{"formula": "InVF3", "sg": "Pm-3m", "xc": "r2SCAN+U", "cell volume V (Z = 1) [Å³]": 73.40}